DFT results

* SrCr$_{2}$B$_{6}$ (Immm, no. 71): DFT-r2SCAN largest spin magnetic moment in an atom-centered sphere 1.27 μ_B
* TiAuB (Cmcm, no. 63), on the lattice of TiCuB: DFT-r2SCAN wavenumber of the lowest-lying optical phonon at the Brillouin zone centre (negative if imaginary) 163.0 cm⁻¹
* Mg$_{3}$Rh$_{4}$Ga (P4/mmm, no. 123): DFT-r2SCAN G 77.6 GPa, modulus of elasticity 198 GPa, Poisson's ratio ν 0.28, density ρ 8.04 g/cm^3, hydrostatic bulk modulus 147 GPa, universal anisotropic index 0.09
* I-42d AgInTe2(110) on P63/mmc MoTe2(0001): r2SCAN+rVV10 work of separation (WoS) 0.21 J/m^2, minimum atom–atom distance between film and substrate 3.59 Å, dipole-induced potential shift at the interface 0.01 eV
* Rb$_{2}$TaNiS$_{4}$ (Fddd, no. 70): r2SCAN+rVV10 number of 4p electrons per rubidium atom in filled states 6.0, occupied Rb 4p band centre relative to the VBM -11.23 eV, number of 3d electrons per nickel atom in filled states 8.7, occupied Ni 3d band centre relative to the VBM -1.80 eV, number of 5d electrons per tantalum atom in filled states 3.9, number of 3p electrons per sulfur atom in filled states 4.7
* Ba$_{2}$Cu$_{2}$As$_{3}$ (Cmcm, no. 63): r2SCAN+rVV10 number of 5p electrons per barium atom in filled states 6.0, Ba 5p-band center vs. E$_{F}$ (occupied states) -13.46 eV, number of 3d electrons per copper atom in filled states 9.8, Cu 3d-band center vs. E$_{F}$ (occupied states) -2.94 eV, number of 4s electrons per arsenic atom in filled states 1.7, As 4s-band center vs. E$_{F}$ (occupied states) -10.64 eV
* Pt$_{2}$RhGa (P4/mmm, no. 123): DFT-r2SCAN ΔH$_{f}$ -0.42 eV per atom
* Co5Ge3 (P63/mcm), Al substituting for Ge, 1 in 12: PBEsol+DMFT largest local d moment surviving at long times in the paramagnet 0.666 μ_B, largest instantaneous d-shell magnetic moment 1.520 μ_B
* BaSrBi$_{2}$O$_{6}$ (P2$_{1}$, no. 4), p-type conduction: HSE06 + SOC Seebeck coefficient (1e+18 cm⁻³ doping, 900 K) 576 μV K⁻¹, Seebeck coefficient (1e+19 cm⁻³ doping, 900 K) 537 μV K⁻¹, Seebeck coefficient (1e+20 cm⁻³ doping, 900 K) 341 μV K⁻¹, Seebeck coefficient (1e+21 cm⁻³ doping, 900 K) 145 μV K⁻¹
* spherocobaltite (CoCO$_{3}$): r2SCAN+U and HSE06 frequency of the most intense IR-active phonon 1405 cm⁻¹, absolute infrared intensity of the most intense band 3188 km/mol, ΣI_IR 3964 km/mol, maximum polar-mode LO frequency ω$_{LO}$ 1574 cm⁻¹
* C$_{10}$H$_{12}$O$_{14}$Y$_{2}$ (P$\bar{1}$, no. 2): r2SCAN+rVV10 G 13.6 GPa, modulus of elasticity 34.6 GPa, Poisson's ratio ν 0.27, density ρ 2.45 g/cm^3, hydrostatic bulk modulus 20.2 GPa, universal anisotropic index 4.8
* TlCdRhI6 (P312): r2SCAN+D3(BJ)-ATM+SOC cell volume per atom 38.2 Å³ per atom
* WMnRu$_{2}$ (Fm$\bar{3}$m, no. 225): DFT-r2SCAN real dielectric function ε$_{1}$(633 nm) 25, absorptive part ε$_{2}$ of the complex permittivity for 633 nm light 39
* HfZrO$_{4}$ (Pc, no. 7), aluminum at the hafnium position complexed with aluminum at the zirconium position, an ordered alloy: DFT-HSE06 metastable trap level E$_{t}$ − E$_{v}$ (−1/−2) 1.09 eV, metastable trap depth E$_{c}$ − E$_{t}$ (−1/−2) 4.49 eV
* Sr$_{3}$Pd$_{3}$Au (C2/m, no. 12): DFT-r2SCAN average QTAIM atomic volume of Sr 20.4 Å³, average QTAIM atomic volume of Pd 31.3 Å³, average QTAIM atomic volume of Au 29.1 Å³
* Fe4CeB4 (P4_2/n): DFT-r2SCAN largest spin magnetic moment in an atom-centered sphere 1.50 μ_B